First-principles data

Calculations on Mn2ZnO3 (space group No. 115) with DFT-r2SCAN yield a magnetic moment of 0.00 μB per formula unit.
With DFT-HSE06, we obtain for tetragonal Ruddlesden–Popper Mn2Ca3O7 (remark: not the ground state) a magnetic moment of 6.0 μB per formula unit.
With DFT-PBEsol, we obtain for Ni2ZnO4 spinel a magnetic moment of 2.00 μB per formula unit.
With r2SCAN+rVV10, we obtain for Hf3Mg5 (space group No. 123) a magnetic moment of 0.00 μB per formula unit.
Calculations on SnPt5Si (space group No. 123) with DFT-r2SCAN yield a magnetic moment of 0.00 μB per formula unit.
Calculations on SnBiBaF7 (space group No. 148) with DFT-r2SCAN yield a magnetic moment of 0.00 μB per formula unit.
With r2SCAN+rVV10, we obtain for LiGeSiN3 (space group No. 9) a magnetic moment of 0.00 μB per formula unit.
With PBE+U, we obtain for Zn7Co2MgO10 (space group No. 156) (remark: another spin order may be lower) a magnetic moment of 6.0 μB per formula unit.
With DFT-r2SCAN, we obtain for BeCu2GeSe4 (space group No. 121) a magnetic moment of 0.00 μB per formula unit.
Calculations on ZrUN2 (space group No. 166) with DFT-PBE yield a magnetic moment of 0.00 μB per formula unit.
Calculations on BiAg2SbSe4 (space group No. 119) with r2SCAN+rVV10 yield a magnetic moment of 0.00 μB per formula unit.
Calculations on Sn6In4Zn2Ba7Br2 (space group No. 160) with r2SCAN+rVV10 yield a magnetic moment of 0.00 μB per formula unit.